DFT results

Compound	Space group	Functional	Remark	Result
MgIr6Si4	No. 187	r2SCAN meta-GGA	-	unit cell volume (Z = 1) 158.0 Å³; volume per atom 14.36 Å³
Cd32SnSe23S8	No. 8	HSEsol	-	unit cell volume 3491 Å³; number of formula units Z 2
strontium carbide-II	-	r2SCAN meta-GGA	-	unit cell volume (Z = 4) 231.2 Å³; volume per atom 19.27 Å³
MnFePd3Ni3	No. 10	GGA-PBEsol	-	unit cell volume (8 atoms) 100.1 Å³
IrPtGeSi	P21/m	GGA-PBEsol	-	unit cell volume 121.5 Å³; number of atoms in the cell 8
calcium diantimonide (CaSb2)	No. 62	r²SCAN+rVV10	-	unit cell volume 346.8 Å³; number of formula units Z 4
Os4IrCoSi2	P-4m2	r2SCAN meta-GGA	-	unit cell volume 104.9 Å³; number of atoms in the cell 8
CoPt2Ni9	No. 164	EAM (force field)	-	unit cell volume 134.8 Å³; number of atoms in the cell 12
MoSiSb	No. 129	PET-MAD-S 1.6 (machine-learned potential)	-	unit cell volume (Z = 2) 103.8 Å³
La2InFeO6	R-3	HSE06 hybrid DFT	not the ground state	unit cell volume (hexagonal axes, 30 atoms) 391.7 Å³
MgScS2	No. 166	SCAN	-	unit cell volume (hexagonal axes, Z = 3) 211.9 Å³
rock-salt rubidium iodide	-	r2SCAN meta-GGA	-	unit cell volume 405.2 Å³; number of formula units Z 4
geikielite (magnesium titanate)	No. 148	r2SCAN meta-GGA	-	unit cell volume (hexagonal axes, 30 atoms) 306.7 Å³
wurtzite cadmium oxide	-	GGA-PBE	-	unit cell volume 68.35 Å³; number of formula units Z 2
Sr2Mg2Sb2Te	No. 166	r²SCAN+rVV10	-	unit cell volume (hexagonal axes) 672.2 Å³; number of atoms in the cell 21
CePtIn	No. 62	GGA-PBE	-	unit cell volume (12 atoms) 278.4 Å³; volume per atom 23.20 Å³